When CdO (R3m, rhombohedral) is calculated with r²SCAN, the C_v(50 K) is 14.0 J/(mol K), the C_v(100 K) is 23.2 J/(mol K), the C_v(200 K) is 36.4 J/(mol K), the C_v(298 K) is 42.6 J/(mol K), the C_v(600 K) is 47.8 J/(mol K) and the C_v(1000 K) is 49.2 J/(mol K). When CdO (B1, Fm-3m) is measured, the heat capacity is 43.43 J/(mol K) (298 K). When PbAs2O4 (P21/c) is calculated with r²SCAN, the C_v(50 K) is 41.3 J/(mol K), the C_v(100 K) is 74.9 J/(mol K), the C_v(200 K) is 116.2 J/(mol K), the C_v(298 K) is 138.6 J/(mol K), the C_v(600 K) is 163.1 J/(mol K) and the C_v(1000 K) is 170.1 J/(mol K).